Calculated properties

When Au3AgNi2 (P4/mmm) is calculated with HSE06 (remark: doubtful: the cell isn't fully relaxed; another spin order may be lower), the net magnetic moment is 2.02 μB per formula unit.